Calculated properties

Within r²SCAN, Li3Cu2P2 (space group R-3m) is found to have a cell volume V (hexagonal axes, Z = 3) of 301.6 Å³. tetragonal VCr₇ (space group I4/mmm) was studied in r²SCAN, where its cell volume V equals 207.0 Å³ and its number of atoms in the cell equals 16. Within EAM (force field), B2 AgMg is found to have a cell volume V of 39.34 Å³ and a number of formula units Z of 1. hexagonal RbBa₃ (space group P6₃/mmc) was studied in GGA-PBEsol, where its cell volume V (8 atoms) equals 513.3 Å³ and its volume per atom equals 64.17 Å³. Within r2SCAN+U, tetragonal VO₂ (space group I4/m) is found to have a cell volume V of 288.7 Å³, a number of atoms in the cell of 24 and a volume per atom of 12.03 Å³. cubic B₄C₃ (space group I-43d) was studied in r²SCAN, where its cell volume V equals 206.9 Å³ and its number of atoms in the cell equals 28. trigonal ZrCSi₂Te₈ (space group P3m1) was studied in rev-vdW-DF2, where its cell volume V equals 680.6 Å³ and its number of formula units Z equals 1. Within r2SCAN+D3(BJ), Al2PAs (space group P4/mmm) is found to have a cell volume V of 67.60 Å³ and a number of formula units Z of 1. Within r2SCAN+rVV10, rhombohedral InSiSe₃ (space group R-3) is found to have a cell volume V (hexagonal axes, Z = 6) of 750.0 Å³. monoclinic Sc₄ZrO (space group C2/c) was studied in r²SCAN, where its cell volume V equals 478.9 Å³, its number of atoms in the cell equals 24 and its volume per atom equals 19.95 Å³. cubic Zr₆NbS₈ (space group Fm-3m) was studied in r²SCAN, where its cell volume V (60 atoms) equals 1108 Å³. tetragonal WRh (space group P4/nmm) was studied in r²SCAN, where its cell volume V equals 118.4 Å³, its number of atoms in the cell equals 8 and its volume per atom equals 14.80 Å³. tetragonal ordered Ba₀.₅Ca₀.₅TaO₃ (space group P4/mmm) was studied in mBEEF, where its cell volume V (10 atoms) equals 131.7 Å³. Within MACE-MPA-0 (machine-learned potential), tetragonal W₃Re (space group P4₂/mmc) is found to have a cell volume V of 128.2 Å³ and a number of atoms in the cell of 8. triclinic Ag₂SeS₄ (space group P1) was studied in r²SCAN, where its cell volume V (Z = 1) equals 184.4 Å³. Within r²SCAN, cubic Ti₃CuN (space group Pm-3m) is found to have a cell volume V (Z = 1) of 66.85 Å³.